| compound | symmetry | system | theory | minimum pitch between two waveguides at 450 nm [nm] |
|---|---|---|---|---|
| magnesium titanium tantalum oxide MgTi2Ta2O10 | P42/mnm | gap: G0W0, wavelength: 450, height: 90 | MPB, on r2SCAN with the gap of G0W0 from r2SCAN | 599 |